Simulation summary

[DFT (r2SCAN)] PtTiCuAl3 (Pmm2, No. 25): unit cell volume (6 atoms) = 101.4 Å³
[DFT (PBEsol)] SrFeCO2 (P4/mmm, No. 123): unit cell volume = 57.51 Å³, number of formula units Z = 1
[PET-MAD-S 1.6 (machine-learned potential)] Ba4Na4Se3SF4 (I4mm, No. 107): unit cell volume = 765.8 Å³, number of formula units Z = 2
[DFT (PBEsol)] Ag2CdZn3AlGaS8 (P1, No. 1): unit cell volume = 330.6 Å³, number of formula units Z = 1
[PET-OMAD-S (machine-learned potential)] ordered PbS0.8Se0.2 (I4/mmm, No. 139): unit cell volume (20 atoms) = 525.8 Å³
[PET-OMAD-S (machine-learned potential)] cubic Y2O3 (Ia-3): unit cell volume (Z = 16) = 1171 Å³
[DFT (r2SCAN)] palmierite-type Ba3Nb2O8 (R-3m, No. 166): unit cell volume (hexagonal axes) = 679.0 Å³, number of atoms in the cell = 39
[r2SCAN+D3(BJ)] Sr2CdS3 (Immm, No. 71): unit cell volume (Z = 2) = 296.1 Å³, volume per atom = 24.68 Å³
[DFT (r2SCAN)] MnGaAlTe4 (I-4): unit cell volume = 445.1 Å³, number of formula units Z = 2, volume per atom = 31.79 Å³
[PET-OMat-S (machine-learned potential)] Pb2HgSTe2 (P-3m1, No. 164): unit cell volume (Z = 1) = 182.5 Å³
[hybrid DFT (HSE06)] HfCuAg3Zn (R3m, No. 160): unit cell volume (hexagonal axes) = 310.1 Å³, number of atoms in the cell = 18, volume per atom = 17.23 Å³
[SevenNet-l3i5 (machine-learned potential)] Pt2PdCo3 (P3m1, No. 156): unit cell volume = 82.25 Å³, number of formula units Z = 1, volume per atom = 13.71 Å³